PBEsol run on Au-Ag-Sn compound AuAgSn4 (space group Fd-3m, No. 227) finished: cell volume V = 2380 Å³, number of atoms in the cell = 96
PBEsol run on Ti3Cr3C4 (space group P3m1) finished: unit-cell volume = 107.1 Å³, number of formula units Z = 1
r2SCAN run on Mn-Rh-Pt compound Mn4Rh4Pt5 (space group I4/m, No. 87) finished: unit cell volume = 374.9 Å³, number of formula units Z = 2, volume per atom = 14.42 Å³
r2SCAN+rVV10 run on CuSeO4·H2O (space group P-1, No. 2) finished: volume of the conventional unit cell (Z = 2) = 184.9 Å³
r2SCAN+rVV10 run on CdI2O6 (space group Fdd2, No. 43) finished: unit cell volume (72 atoms) = 1063 Å³
PBEsol run on Ti-W compound TiW3 (space group P4/mmm, No. 123) finished: cell volume = 62.04 Å³, number of formula units Z = 1
r2SCAN+rVV10+SOC run on Sr-Zn compound SrZn5 (space group P6/mmm, No. 191) finished: unit cell volume = 107.2 Å³, number of formula units Z = 1
HSE06 run on La3GaO6 (space group R-3) finished: cell volume (hexagonal axes) = 440.1 Å³, number of formula units Z = 3